Computed values

Ca₂PtSi₃ (P6/mmm) / r2SCAN / field gradient Vzz (Si): -2.36 ×10²¹ V/m² / field gradient's asymmetry (Si): 0.48
La2CuN (Cmcm) / r2SCAN / electrons per atom (filled shells, La 5d): 1.9 / band centre from the Fermi level (filled shells, La 5d): -2.13 eV / electrons per atom (filled shells, La 4f): 0.2 / band centre from the Fermi level (filled shells, La 4f): -2.14 eV / electrons per atom (filled shells, Cu 3d): 9.7 / band centre from the Fermi level (filled shells, Cu 3d): -3.33 eV
RhAgZn₂ (P4/mmm) / r2SCAN / bulk modulus: 153 GPa
La₂Rh₄Ga₃Ge (P4̄m2) / r2SCAN / states at the Fermi level: 0.54 per eV per atom
ZrSi₂ deposited on Ga₂AsSb(001) / r2SCAN / interface energy: 0.00 J/m²
IrRhAl₄ (010) (C2/m), 7.1 Å film / optB88-vdW (remark: doubtful: it includes the strain energy of another functional's geometry) / surface energy: 2.11 J/m²
ordered Hf₀.₅Ti₀.₅O₂ (101) (I4₁/a), outermost layer O, subsurface Hf / r2SCAN / surface energy: 1.47 J/m²
Co₃Si (Fm3̄m), j: 0.2, double counting: fixed, bands: pbesol, kelvin: 600 / PBEsol+DMFT at 600 K with J = 0.2 eV and a fixed double counting, paramagnetic / paramagnet's gap by DMFT: 0.0 eV / mass enhancement by DMFT: 1.85 / electronic heat capacity coefficient γ by DMFT, per formula unit: 77.7 mJ/(mol K²) / paramagnet's largest lasting local moment along one axis by DMFT: 0.64 μB / largest instantaneous local moment along one axis by DMFT: 1.38 μB; vs experiment: Co3Si (phase not stated): band gap 0 eV (metallic, no gap)